First-principles data

Ag₂PbGaF₈ in P2/m, #10 by DFT-r2SCAN => EFG Vzz (Ag) -9.48 ×10²¹ V/m², (Vxx − Vyy)/Vzz at the Ag site 0.65, EFG Vzz (Pb) 18.1 ×10²¹ V/m², (Vxx − Vyy)/Vzz at the Pb site 0.37, EFG Vzz (Ga) 3.04 ×10²¹ V/m², (Vxx − Vyy)/Vzz at the Ga site 0.50